First-principles data

Task: estimate the r2SCAN+SOC result for W2AlRh in Pmm2.
Answer: unit cell volume (4 atoms) 59.98 Å³ and volume per atom 14.99 Å³

Task: estimate the rSCAN result for SnHfO3 in Pm-3m.
Answer: unit cell volume (5 atoms) 69.83 Å³ and volume per atom 13.97 Å³

Q: What does DFT-r2SCAN give for Rb2Sn2PSb in P3m1?
A: The unit cell volume is 212.0 Å³ and the number of formula units Z is 1.

Task: estimate the PET-MAD-S 1.6 (machine-learned potential) result for tetragonal K2PtBr4 in P4/mmm, #123.
Answer: unit cell volume 235.5 Å³ and number of formula units Z 1